{"formula": "rhombohedral potassium iodate", "sg": "R3m, rhombohedral", "experimental value": "KIO3 (triclinic, P1): refractive index = 1.832 (single crystal, at 500 nm, greatest principal value)", "xc": "hybrid DFT (HSE06)", "electronic permittivity": 3.24, "refractive index": 1.80, "birefringence": 0.134, "reflectance below the gap": 0.082, "electronic polarisability [Å³ per formula unit]": 9.12}
{"formula": "tetragonal strontium stannate", "sg": "I4/mcm, tetragonal", "case": "Sn_i, under the most favorable growth conditions for the defect", "xc": "r2SCAN with HSE06 band edges", "remark": "further charges may be stable", "formation energy with Fermi level at valence band top (charge +4) [eV]": -3.03, "formation energy with Fermi level at valence band top (charge +1) [eV]": 4.65, "formation energy with Fermi level at valence band top (charge 0) [eV]": 8.12}
{"formula": "AuRhGeS4", "sg": "Imma, orthorhombic", "xc": "hybrid DFT (HSE06)", "computed band gap [eV]": 1.40}
{"formula": "Y2Ni2Zn", "sg": "Immm, orthorhombic", "xc": "DFT (r2SCAN)", "unscreened plasma energy of free electrons [eV]": 3.91, "least unscreened plasma energy over polarisations [eV]": 2.85, "lowest plasmon [eV]": 13.21, "plasmonic quality −ε1/ε2 at 633 nm": 0.07, "sunlight absorbed by an opaque piece [%]": 40, "daylight through a 10 nm film [%]": 24}
{"formula": "V2Mn4GeSi", "sg": "P4/mmm, tetragonal", "xc": "DFT (r2SCAN)", "log moment slope with log volume": 1.08, "hydrostatic bulk modulus [GPa]": 114}
{"formula": "B2O3", "sg": "R-3c", "experimental value": "B2O3 (amorphous): density = 1.84 g/cm³ (293 K); B2O3 (phase not stated): cohesive energy = 6.18 eV per atom", "xc": "r2SCAN+rVV10", "energy above hull [meV/atom]": 49, "cohesive energy [eV/atom]": 6.76, "density [g/cm³]": 2.40}
{"formula": "Hg2InCl", "sg": "Cmcm, orthorhombic", "xc": "r2SCAN+rVV10", "mean Bader basin volume (Hg) [Å³]": 26.9, "mean Bader basin volume (In) [Å³]": 24.5, "mean Bader basin volume (Cl) [Å³]": 28.5}
{"formula": "Sr2LaTaO6", "sg": "P21/c, monoclinic", "xc": "DFT (r2SCAN)", "elastic constant (C44) [GPa]": 62.2, "elastic constant (C55) [GPa]": 52.6, "elastic constant (C66) [GPa]": 68.8, "elastic constant (C15) [GPa]": -3.0, "elastic constant (C25) [GPa]": 15.0, "elastic constant (C35) [GPa]": -15.3}